Calculated properties

A disordered solid solution of Bi<sub>2</sub>O<sub>2</sub>Te<sub>0.625</sub>Se<sub>0.375</sub> (I4/mmm) was studied in HSE06 (remark: The cell didn't keep the structure that is given, since the atoms of one kind of site moved 0.09 Å together, so its values are those of a distorted form), where its lowest direct bandgap E<sub>g</sub>^dir at the computed k-points equals 1.88 eV.